{"compound": "GdHO", "space_group": "Pnma", "method": "PBE", "cell volume (Z = 4) [Å³]": 153.7}
{"compound": "Cd2ZnSe2Te", "space_group": "P1", "method": "Stillinger-Weber (force field)", "cell volume (Z = 2) [Å³]": 334.4, "volume per atom [Å³]": 27.87}
{"compound": "hexagonal Al₂InP₃", "space_group": "P6₃22", "method": "PBEsol", "cell volume [Å³]": 211.3, "number of atoms in the cell": 12}
{"compound": "B2 ScIr", "method": "r2SCAN", "cell volume [Å³]": 33.14, "number of formula units Z": 1}